W3TeO12 [P1, #1] by r2SCAN → enthalpy of formation -1.95 eV per atom
Cs2Na3LiAs2 [Pm] by PET-OMat-S (machine-learned potential) → enthalpy of formation -0.40 eV per atom